Computed values

According to r²SCAN+U, AcNiO₆Re [P312, no. 149] has a calculated band gap Eg of 1.44 eV.